First-principles data

[PBE+U] europium copper phosphide Eu2Cu3P4 (No. 72) (remark: another spin order may be lower): total magnetic moment = 13.88 μB/formula unit
[r2SCAN] CdCrO3(SO4) (No. 2): magnetic moment per formula unit = 0.00 μB